Calculated properties

monoclinic Au<sub>4</sub>MgBa<sub>8</sub> (space group C2/m) | r2SCAN | stiffness matrix element C<sub>44</sub>: 10.5 GPa | stiffness matrix element C<sub>55</sub>: 9.0 GPa | stiffness matrix element C<sub>66</sub>: 10.1 GPa | stiffness matrix element C<sub>15</sub>: -1.6 GPa | stiffness matrix element C<sub>25</sub>: 0.0 GPa | stiffness matrix element C<sub>35</sub>: -2.3 GPa
orthorhombic Au<sub>6</sub>RhMg<sub>5</sub> (space group Immm) | r2SCAN | stiffness matrix element C<sub>44</sub>: 61.5 GPa | stiffness matrix element C<sub>55</sub>: 16.9 GPa | stiffness matrix element C<sub>66</sub>: 64.0 GPa
AlTi<sub>2</sub>C MAX phase (space group P6<sub>3</sub>/mmc) | MS2 | average volume per atom: 14 A^3/atom
CsAg2HgF8 (space group P-1) | r2SCAN | enthalpy of formation: -1.6 eV per atom
Y2TeSe2 (space group Immm) | strained cells' stresses (r2SCAN+rVV10) | longitudinal elastic constant c<sub>l</sub> (input to AMSET): 76 GPa
tetragonal BiPbLi (space group P4/nmm) | mBEEF | average volume per atom: 26 A^3/atom
K2MgBe2Se4 (space group C2/m) | r2SCAN | Mg NQCC (absolute value): 11.0 MHz | highest nuclear quadrupole resonance frequency of magnesium: 3.29 MHz | EFG tensor eigenvalue V<sub>zz</sub> for Be: -0.26 ×10²¹ V/m² | quadrupole asymmetry parameter for beryllium: 0.14 | Be NQCC (absolute value): 0.335 MHz | highest nuclear quadrupole resonance frequency of beryllium: 0.168 MHz
orthorhombic V<sub>4</sub>BiEu<sub>3</sub>O<sub>16</sub> (space group C222) | r2SCAN | magnetization M: 0.8 Bohr magnetons per atom
orthorhombic CuSr<sub>2</sub>F<sub>6</sub>(110) slab (space group Cmce), terminated by a half-occupied layer of F, with Sr beneath | r2SCAN | direction-averaged surface stress (tensile positive): 0.5 N/m
tetragonal IrRu<sub>4</sub>Sc<sub>5</sub> (space group P4/mmm) | r2SCAN | ⟨ε<sub>2</sub>^inter⟩ (800–2500 nm): 15
ullmannite-type IrBiSe, substitutional O on the Se site, in the growth that favours it most | r2SCAN with HSE06 band edges | formation energy (charge +2, Fermi level at VBM): 2.84 eV | formation energy (charge +1, Fermi level at VBM): 2.53 eV | formation energy (charge 0, Fermi level at VBM): 2.23 eV
Sr2AuSn3 (space group Cm) | r2SCAN | interband imaginary permittivity ε″ at 0.5 eV: 58 | interband imaginary permittivity ε″ at 0.75 eV: 38 | interband imaginary permittivity ε″ at 1 eV: 29 | interband imaginary permittivity ε″ at 1.25 eV: 30 | interband imaginary permittivity ε″ at 1.5 eV: 25 | interband imaginary permittivity ε″ at 2 eV: 20